Computed values

ScAl₂B₆ in P6/mmm, wavelength: 555, thickness: 10
functional: DFT (PBEsol)
color coordinate b*: 1
C* (CIE L*C*h): 10
solar absorptance αs (flat surface): 45 %
visible light transmission (VLT) at 10 nm film thickness: 52 %
photon-energy span of the hyperbolic band: 0.00 eV
variation of reflectance R with polarisation at 555 nm: 16 points

Rh5Zn2In33Ga4 in P4, wavelength: 633, thickness: 10
functional: r2SCAN meta-GGA
color coordinate b*: 1
C* (CIE L*C*h): 1
solar absorptance αs (flat surface): 26 %
visible light transmission (VLT) at 10 nm film thickness: 16 %
photon-energy span of the hyperbolic band: 0.00 eV
variation of reflectance R with polarisation at 633 nm: 2 points

Li₂Sb in P-62m, wavelength: 555, thickness: 10
functional: DFT (PBEsol)
color coordinate b*: 7
C* (CIE L*C*h): 8
solar absorptance αs (flat surface): 53 %
variation of reflectance R with polarisation at 555 nm: 35 points

Sc₂Cd₆SnC in R-3m, wavelength: 600, thickness: 10
functional: DFT (PBEsol)
color coordinate b*: 2
C* (CIE L*C*h): 2
solar absorptance αs (flat surface): 17 %
visible light transmission (VLT) at 10 nm film thickness: 19 %
photon-energy span of the hyperbolic band: 0.00 eV
variation of reflectance R with polarisation at 600 nm: 3 points

Hf₃Hg₂B₄ in P-3m1, wavelength: 1064, thickness: 10
functional: r2SCAN meta-GGA
color coordinate b*: 4
C* (CIE L*C*h): 4
solar absorptance αs (flat surface): 41 %
visible light transmission (VLT) at 10 nm film thickness: 18 %
photon-energy span of the hyperbolic band: 0.00 eV
variation of reflectance R with polarisation at 1064 nm: 16 points

BaGaAl₃ in I4mm, wavelength: 250, thickness: 10
functional: DFT (PBEsol)
color coordinate b*: 0.00
C* (CIE L*C*h): 1
solar absorptance αs (flat surface): 37 %
visible light transmission (VLT) at 10 nm film thickness: 13 %
photon-energy span of the hyperbolic band: 0.00 eV
variation of reflectance R with polarisation at 250 nm: 2 points

InWO3 in Pm-3m, wavelength: 633, thickness: 10
functional: DFT (PBEsol)
color coordinate b*: 11
C* (CIE L*C*h): 14
solar absorptance αs (flat surface): 54 %
visible light transmission (VLT) at 10 nm film thickness: 60 %
photon-energy span of the hyperbolic band: 0.00 eV
variation of reflectance R with polarisation at 633 nm: 0 points

Zr₄P₃Te in P-6m2, wavelength: 633, thickness: 10
functional: DFT (PBEsol)
color coordinate b*: 3
C* (CIE L*C*h): 3
solar absorptance αs (flat surface): 46 %
visible light transmission (VLT) at 10 nm film thickness: 25 %
photon-energy span of the hyperbolic band: 0.00 eV
variation of reflectance R with polarisation at 633 nm: 9 points

KNb₃S₆ in P-3m1, wavelength: 555, thickness: 200
functional: r2SCAN meta-GGA
color coordinate b*: -10
C* (CIE L*C*h): 10
solar absorptance αs (flat surface): 72 %
photon-energy span of the hyperbolic band: 0.70 eV
variation of reflectance R with polarisation at 555 nm: 7 points